Experiment gives unstrained AlAs (zincblende, F-43m) a smallest direct gap of 3.0 eV. According to LDA, zinc-blende AlAs [F-43m] ((001) plane strained biaxially by -1%) has a computed lowest direct band-gap energy E_dir of 1.812 eV.
At the HSEsol level, a Cu2GeS2Te(100) slab [Imm2] (film thickness 3.9 Å) shows a computed lowest direct band-gap energy E_dir of 1.387 eV.
At the HSE06 level, Ba2ScBiO6 [R-3] ((0001) plane strained biaxially by -1%) (remark: doubtful) shows a computed lowest direct band-gap energy E_dir of 3.819 eV, a strain energy per atom of 2.671 meV per atom and an avg. in-plane stress (+ = tension) of -2.974 GPa.
At the PBEsol level, SrHfPb2O6 [F-43m] shows a computed lowest direct band-gap energy E_dir of 2.671 eV.
According to HISS, the (100) surface of Ba2SrCl6 [Immm] (10.1 Å film) has a computed lowest direct band-gap energy E_dir of 6.537 eV.
According to PBEsol+D3(BJ), Cs5AgCl4 [I4/mmm] (+0.8% uniaxial deformation along [001]) has a computed lowest direct band-gap energy E_dir of 1.229 eV.
At the HSEsol level, CdIn2SnN4 [I-42m] (on the lattice of CdIn2GeN4) shows a computed lowest direct band-gap energy E_dir of 0.783 eV.
According to HSE06, Ba2AuO2I [R-3m] has a computed lowest direct band-gap energy E_dir of 3.467 eV.